{"compound": "double perovskite lanthanum nickel manganese oxide", "space_group": "P2₁/c", "method": "HSE06 hybrid DFT", "unit cell volume (20 atoms) [Å³]": 231.6}
{"compound": "Mn₂SiMoO₇", "space_group": "Cm", "method": "DFT (PBEsol)", "unit cell volume [Å³]": 270.1, "number of formula units Z": 2}
{"compound": "W₂SnS₆", "space_group": "P3m1", "method": "r2SCAN+D3(BJ)", "unit cell volume [Å³]": 174.3, "number of atoms in the cell": 9}
{"compound": "Hg₄MgSeTe₄", "space_group": "I4̄", "method": "SevenNet-l3i5 (machine-learned potential)", "unit cell volume [Å³]": 705.1, "number of formula units Z": 2}
{"compound": "CoSb₂O₄", "space_group": "P4₂/mbc", "method": "r2SCAN meta-GGA", "unit cell volume [Å³]": 430.9, "number of atoms in the cell": 28}
{"compound": "Cs₂ZnH₄", "space_group": "I4/mmm", "method": "rev-vdW-DF2", "unit cell volume [Å³]": 257.7, "number of atoms in the cell": 14}
{"compound": "LiPtGa₂", "space_group": "Fm3̄m", "method": "r2SCAN meta-GGA", "unit cell volume [Å³]": 227.4, "number of formula units Z": 4}
{"compound": "La₂AsF₂Cl", "space_group": "P4mm", "method": "PET-MAD-S 1.6 (machine-learned potential)", "unit cell volume (6 atoms) [Å³]": 122.3}